We ran HSE12s on Cu$_2$Al$_4$AsPSe$_4$ (C222) and found that its computed lowest direct bandgap is 2.064 eV.
We ran GLLB-SC on ordered Al$_{0.75}$Ga$_{0.25}$PS$_3$Se (P1) and found that its computed lowest direct bandgap is 3.749 eV.
We ran r2SCAN on NaAgPtH$_6$ (P312) and found that its computed lowest direct bandgap is 3.027 eV.
We ran HSE06+D3(BJ) on Hf4TiS6Se4 (P3m1) (+1% uniaxial strain along [1-100]) and found that its computed lowest direct bandgap is 0.942 eV, its energy relative to the unstrained structure is 0.934 meV per atom and its uniaxial stress σ (positive in tension) is 1.385 GPa.